First-principles data

Calculations on orthorhombic Bi<sub>4</sub>PdPtSr<sub>2</sub> in Amm2 with r²SCAN+rVV10 yield a number of electrons in occupied 6p states per Bi atom of 3.7 and a band center ε_6p − E<sub>F</sub> of occupied Bi states of -3.03 eV.
With DFT-r2SCAN, we obtain for monoclinic Co<sub>2</sub>Hf<sub>6</sub>N in P2<sub>1</sub>/c a number of electrons in occupied 5d states per Hf atom of 2.9, a band center ε_5d − E<sub>F</sub> of occupied Hf states of -2.10 eV, a number of electrons in occupied 3d states per Co atom of 7.9, a band center ε_3d − E<sub>F</sub> of occupied Co states of -2.07 eV, a number of electrons in occupied 2p states per N atom of 4.1 and a band center ε_2p − E<sub>F</sub> of occupied N states of -5.13 eV.
Calculations on BaCuSbSe3 in Pbam with r²SCAN+rVV10 yield a number of electrons in occupied 5p states per Sb atom of 2.7, a number of electrons in occupied 4p states per Se atom of 4.9 and a DOS-weighted average of E − E<sub>VBM</sub> over occupied Se 4p states of -2.79 eV.
Calculations on MgV2Ir3Sb3 in Cc with DFT-r2SCAN yield a number of electrons in occupied 3d states per V atom of 3.8, a DOS-weighted average of E − E<sub>VBM</sub> over occupied V 3d states of -1.82 eV, a number of electrons in occupied 5d states per Ir atom of 8.2, a DOS-weighted average of E − E<sub>VBM</sub> over occupied Ir 5d states of -3.20 eV, a number of electrons in occupied 5s states per Sb atom of 1.6 and a DOS-weighted average of E − E<sub>VBM</sub> over occupied Sb 5s states of -10.26 eV.
With DFT-r2SCAN, we obtain for orthorhombic FGeO<sub>4</sub>P in Pnma a number of electrons in occupied 2p states per O atom of 5.0, a DOS-weighted average of E − E<sub>VBM</sub> over occupied O 2p states of -2.93 eV, a number of electrons in occupied 2p states per F atom of 5.6 and a DOS-weighted average of E − E<sub>VBM</sub> over occupied F 2p states of -4.26 eV.
Calculations on monoclinic Pd<sub>2</sub>SnY<sub>2</sub> in C2/c with DFT-r2SCAN yield a number of electrons in occupied 4d states per Y atom of 1.9, a band center ε_4d − E<sub>F</sub> of occupied Y states of -2.49 eV, a number of electrons in occupied 4d states per Pd atom of 9.3, a band center ε_4d − E<sub>F</sub> of occupied Pd states of -3.54 eV, a number of electrons in occupied 5s states per Sn atom of 1.3 and a band center ε_5s − E<sub>F</sub> of occupied Sn states of -8.03 eV.
With r²SCAN+U, we obtain for monoclinic AmO<sub>15</sub>Sr<sub>4</sub>Ti<sub>5</sub> in C2/m a number of electrons in occupied 2p states per O atom of 5.0 and a band center ε_2p − E<sub>F</sub> of occupied O states of -4.97 eV.
Calculations on monoclinic AsCs<sub>3</sub>Nb<sub>2</sub>Se<sub>11</sub> in Cc with r²SCAN+rVV10 yield a number of electrons in occupied 5p states per Cs atom of 6.0, a DOS-weighted average of E − E<sub>VBM</sub> over occupied Cs 5p states of -7.93 eV, a number of electrons in occupied 4d states per Nb atom of 4.0, a number of electrons in occupied 4s states per As atom of 1.8, a DOS-weighted average of E − E<sub>VBM</sub> over occupied As 4s states of -10.62 eV and a number of electrons in occupied 4p states per As atom of 3.0.
With r²SCAN+rVV10, we obtain for C20H8O6 in I41md a number of electrons in occupied 2p states per C atom of 2.6, a DOS-weighted average of E − E<sub>VBM</sub> over occupied C 2p states of -4.97 eV, a number of electrons in occupied 1s states per H atom of 0.7, a DOS-weighted average of E − E<sub>VBM</sub> over occupied H 1s states of -5.58 eV, a number of electrons in occupied 2p states per O atom of 4.5 and a DOS-weighted average of E − E<sub>VBM</sub> over occupied O 2p states of -3.12 eV.
With DFT-r2SCAN, we obtain for cubic MgNiPdZn in F-43m a number of electrons in occupied 3d states per Ni atom of 9.1, a band center ε_3d − E<sub>F</sub> of occupied Ni states of -1.63 eV, a number of electrons in occupied 4d states per Pd atom of 9.6, a band center ε_4d − E<sub>F</sub> of occupied Pd states of -3.62 eV, a number of electrons in occupied 3d states per Zn atom of 10 and a band center ε_3d − E<sub>F</sub> of occupied Zn states of -7.35 eV.
With DFT-r2SCAN, we obtain for tetragonal Au<sub>3</sub>GaSr<sub>2</sub>Zn<sub>4</sub> in P-4m2 a number of electrons in occupied 5d states per Au atom of 9.8, a band center ε_5d − E<sub>F</sub> of occupied Au states of -4.89 eV, a number of electrons in occupied 3d states per Zn atom of 10, a band center ε_3d − E<sub>F</sub> of occupied Zn states of -7.52 eV, a number of electrons in occupied 4s states per Ga atom of 1.6 and a band center ε_4s − E<sub>F</sub> of occupied Ga states of -6.08 eV.
With DFT-r2SCAN, we obtain for Rb2PtClF3 in Amm2 a number of electrons in occupied 4p states per Rb atom of 6.0, a DOS-weighted average of E − E<sub>VBM</sub> over occupied Rb 4p states of -9.77 eV, a number of electrons in occupied 5d states per Pt atom of 8.4, a DOS-weighted average of E − E<sub>VBM</sub> over occupied Pt 5d states of -1.55 eV, a number of electrons in occupied 3p states per Cl atom of 5.5 and a DOS-weighted average of E − E<sub>VBM</sub> over occupied Cl 3p states of -2.85 eV.
With DFT-r2SCAN, we obtain for rhombohedral F<sub>6</sub>MgTe in R-3 a number of electrons in occupied 5s states per Te atom of 1.8, a DOS-weighted average of E − E<sub>VBM</sub> over occupied Te 5s states of -7.62 eV, a number of electrons in occupied 5p states per Te atom of 1.3, a DOS-weighted average of E − E<sub>VBM</sub> over occupied Te 5p states of -6.07 eV, a number of electrons in occupied 2p states per F atom of 5.7 and a DOS-weighted average of E − E<sub>VBM</sub> over occupied F 2p states of -3.64 eV.
Calculations on In3Sn3Bi in P-1 with DFT-r2SCAN yield a number of electrons in occupied 5s states per In atom of 1.3, a band center ε_5s − E<sub>F</sub> of occupied In states of -4.92 eV, a number of electrons in occupied 5p states per In atom of 1.8, a band center ε_5p − E<sub>F</sub> of occupied In states of -3.42 eV, a number of electrons in occupied 5s states per Sn atom of 1.6 and a band center ε_5s − E<sub>F</sub> of occupied Sn states of -6.72 eV.
Calculations on LaNiAs2 in P4/nmm with DFT-r2SCAN yield a number of electrons in occupied 5d states per La atom of 2.2, a number of electrons in occupied 4f states per La atom of 0.2, a band center ε_4f − E<sub>F</sub> of occupied La states of -1.88 eV, a number of electrons in occupied 3d states per Ni atom of 8.9, a band center ε_3d − E<sub>F</sub> of occupied Ni states of -1.97 eV and a number of electrons in occupied 4s states per As atom of 1.6.
Calculations on tetragonal Ni<sub>2</sub>Sn<sub>2</sub>Zr in P4/nmm with DFT-r2SCAN yield a number of electrons in occupied 5p states per Sn atom of 3.0 and a band center ε_5p − E<sub>F</sub> of occupied Sn states of -3.68 eV.